Computed values

- CaPd₂PtB (calcium palladium platinum boride) in P4/mmm, #123: r²SCAN optical reflectivity R at 450 nm 51 %, optical reflectivity R at 550 nm 57 %, optical reflectivity R at 633 nm 59 %, optical reflectivity R at 650 nm 58 %
- Ag-Zn-Al compound Ag₄Zn₃Al in I4/mmm, #139: r²SCAN optical reflectivity R at 450 nm 68 %, optical reflectivity R at 550 nm 70 %, optical reflectivity R at 633 nm 72 %, optical reflectivity R at 650 nm 73 %
- Zr-Cu-Al compound ZrCu₂Al₄ in P2₁/m, #11: r²SCAN optical reflectivity R at 450 nm 58 %, optical reflectivity R at 550 nm 55 %, optical reflectivity R at 633 nm 54 %, optical reflectivity R at 650 nm 54 %
- Co₂Pd₄As₃ (cobalt palladium arsenide) in Amm2, #38: r²SCAN optical reflectivity R at 450 nm 52 %, optical reflectivity R at 550 nm 53 %, optical reflectivity R at 633 nm 53 %, optical reflectivity R at 650 nm 53 %
- Sr-Rh-Bi compound SrRhBi₂ in Immm, #71: r2SCAN+rVV10 optical reflectivity R at 450 nm 40 %, optical reflectivity R at 550 nm 49 %, optical reflectivity R at 633 nm 46 %, optical reflectivity R at 650 nm 47 %
- Ba-Au-Zn-In compound BaAu₂ZnIn in I4̄m2, #119: r²SCAN optical reflectivity R at 450 nm 58 %, optical reflectivity R at 550 nm 67 %, optical reflectivity R at 633 nm 64 %, optical reflectivity R at 650 nm 63 %
- Sr-Tl compound SrTl₃ in Pm3̄m, #221: r²SCAN optical reflectivity R at 450 nm 77 %, optical reflectivity R at 550 nm 84 %, optical reflectivity R at 633 nm 87 %, optical reflectivity R at 650 nm 88 %
- Cu-Zn-Al compound Cu₅Zn₂Al₂ in C2/m, #12: r²SCAN optical reflectivity R at 450 nm 60 %, optical reflectivity R at 550 nm 60 %, optical reflectivity R at 633 nm 62 %, optical reflectivity R at 650 nm 62 %